* NbSe₄Ti [C2/m]: r2SCAN+rVV10 energy above hull 28 meV/atom, cohesive energy 4.88 eV/atom, states at Fermi level 0.42 per eV per atom, unenhanced Sommerfeld coefficient 6.00 mJ/(mol K²), density 5.73 g/cm³
* Ag₇Ga₂Mg₃ [I4/mmm]: r²SCAN energy above hull 8 meV/atom, cohesive energy 2.69 eV/atom, states at Fermi level 0.25 per eV per atom, unenhanced Sommerfeld coefficient 7.0 mJ/(mol K²), density 7.79 g/cm³
* Al₃CuGd [I4mm]: r²SCAN energy above hull 0.0 meV/atom, cohesive energy 4.22 eV/atom, states at Fermi level 0.24 per eV per atom, unenhanced Sommerfeld coefficient 2.85 mJ/(mol K²), density 5.49 g/cm³
* CTe₂Ti₂ [P-3m1]: r2SCAN+rVV10 energy above hull 133 meV/atom, cohesive energy 5.28 eV/atom, states at Fermi level 0.84 per eV per atom, unenhanced Sommerfeld coefficient 9.95 mJ/(mol K²), density 6.38 g/cm³, formation energy with spin-orbit coupling -0.768 eV/atom
* LaNi5Al7 [Imm2]: r²SCAN energy above hull 112 meV/atom, cohesive energy 4.57 eV/atom, states at Fermi level 0.35 per eV per atom, unenhanced Sommerfeld coefficient 10.7 mJ/(mol K²), density 5.55 g/cm³
* Ga₉In₂Zn [P4/mmm]: r²SCAN energy above hull 119 meV/atom, cohesive energy 2.54 eV/atom, states at Fermi level 0.39 per eV per atom, unenhanced Sommerfeld coefficient 11.2 mJ/(mol K²), density 6.56 g/cm³
* IrMnRuSn [F-43m]: r²SCAN energy above hull 14 meV/atom, cohesive energy 5.27 eV/atom, states at Fermi level 0.47 per eV per atom, unenhanced Sommerfeld coefficient 4.40 mJ/(mol K²), density 12.71 g/cm³, formation energy with spin-orbit coupling -0.278 eV/atom
* La2RhPdZn [P21/m]: r²SCAN energy above hull 44 meV/atom, cohesive energy 4.49 eV/atom, states at Fermi level 0.60 per eV per atom, unenhanced Sommerfeld coefficient 7.10 mJ/(mol K²), density 7.92 g/cm³
* Ti2AlB6 [P6/mmm]: r²SCAN energy above hull 41 meV/atom, cohesive energy 6.29 eV/atom, states at Fermi level 0.16 per eV per atom, unenhanced Sommerfeld coefficient 3.51 mJ/(mol K²), density 4.07 g/cm³
* Co₅InSe₈ [C2/m]: r²SCAN energy above hull 102 meV/atom, cohesive energy 3.60 eV/atom, states at Fermi level 0.15 per eV per atom, unenhanced Sommerfeld coefficient 4.9 mJ/(mol K²), density 6.64 g/cm³
* V3IrN [Cmcm]: r²SCAN energy above hull 54 meV/atom, cohesive energy 6.03 eV/atom, states at Fermi level 0.76 per eV per atom, unenhanced Sommerfeld coefficient 9.00 mJ/(mol K²), density 10.05 g/cm³, formation energy with spin-orbit coupling -0.848 eV/atom
* ZrTaMn4 [R3m]: r²SCAN energy above hull 68 meV/atom, cohesive energy 4.49 eV/atom, states at Fermi level 0.63 per eV per atom, unenhanced Sommerfeld coefficient 8.94 mJ/(mol K²), density 8.84 g/cm³, formation energy with spin-orbit coupling -0.062 eV/atom